- TiAgAl6 [P4/mmm]: PBEsol+DMFT maximum PM-phase persistent d-shell moment 0.199 μB, largest unscreened (instantaneous) d-shell local moment 1.679 μB, quasiparticle mass renormalization 1.074
- Cu3Au-type Mn3Ge: PBEsol+DMFT maximum PM-phase persistent d-shell moment 2.817 μB, largest unscreened (instantaneous) d-shell local moment 3.189 μB
- Ni2Co3Pd [P-6m2], -1.5% biaxial strain in the (11-20) plane, other dimensions held: PBEsol+DMFT maximum PM-phase persistent d-shell moment 1.195 μB, largest unscreened (instantaneous) d-shell local moment 1.739 μB, quasiparticle mass renormalization 2.697
- MnGaGe [P4/nmm], As incorporated on the Ga sublattice, on 1 of 8 sublattice sites: PBEsol+DMFT maximum PM-phase persistent d-shell moment 1.626 μB, largest unscreened (instantaneous) d-shell local moment 2.417 μB
- IrRhZnGa [F-43m], -1.5% biaxial strain in the (110) plane: PBEsol+DMFT maximum PM-phase persistent d-shell moment 0.038 μB, largest unscreened (instantaneous) d-shell local moment 1.122 μB, quasiparticle mass renormalization 1.047